Computed values

compound & symmetry & method & remark & formation energy per atom [eV atom⁻¹] \\
\hline
Zr2HfCu3 & P4/mmm & PET-OMat-S (machine-learned potential) & - & -0.12 \\
Cr$_{2}$Ti$_{3}$ & R$\bar{3}$m & MACE-MPA-0 (machine-learned potential) & - & 0.00 \\
CdGe$_{2}$O$_{5}$ & P$\bar{1}$ & r2SCAN & - & -1.71 \\
CaRh2GaGe & I4mm & HSE06 & doubtful: it includes the strain energy of another functional's geometry & -0.91 \\
Zn$_{2}$Pt$_{2}$Ir$_{2}$WTi & P$\bar{4}$m2 & r2SCAN & - & -0.54 \\
C$_{5}$H$_{2}$Br$_{2}$S$_{3}$ & P2$_{1}$/c & r2SCAN+rVV10 & - & 0.19 \\
Zr$_{2}$Na$_{2}$RbCsO$_{6}$ & Amm2 & r2SCAN+D3(BJ) & doubtful: it includes the strain energy of another functional's geometry & -2.75 \\
PbCu4(AsO4)3 & P-1 & r2SCAN & - & -1.14 \\